Calculated properties

| Compound | Space group | Functional | Remark | Total magnetic moment [μB per formula unit] |
|---|---|---|---|---|
| PbC4O4 | C2/m | r2SCAN+rVV10 | - | 0.00 |
| NaLa(CO3)2 | Pmc21 | DFT-r2SCAN | - | 0.00 |
| Nb7Ba8O24 | P-3m1, no. 164 | DFT-r2SCAN | - | 0.00 |
| SnZrO3 | R-3, no. 148 | DFT-r2SCAN | - | 0.00 |
| titanium(IV) carbonate (Ti(CO3)2) | P2_1/c, no. 14 | DFT-HSE06 | - | 0.00 |
| Sr2Zn2Al | Immm | DFT-r2SCAN | - | 0.00 |
| MnS6F2 | C2/m, no. 12 | MS2 | other calculations of this phase find no net moment | 5.00 |
| BeZn7Cd8Te12Se4 | P1, no. 1 | HSEsol | - | 0.00 |
| ZrMgH4 | R-3m, no. 166 | DFT-r2SCAN | - | 0.00 |
| ZnMg14CuO16 | P4/mmm, no. 123 | DFT-r2SCAN | - | 0.00 |
| plutonium trichloride (PuCl3) | P6_3/m, no. 176 | WC | - | 5.0 |
| CoMoN2 | P63/mmc | DFT-PBEsol | - | 0.00 |
| Al2Fe2Y | I4/mmm, no. 139 | vdW-DF-cx | other calculations of this phase find no net moment | 1.17 |
| Bi2Au4S | I4/mmm, no. 139 | r2SCAN+rVV10 | - | 0.00 |
| AlBiFe2O6 | R3 | r2SCAN0 | - | 0.00 |
| IrMnSi | Pnma, no. 62 | LDA (VWN) | other calculations of this phase find no net moment | 3.19 |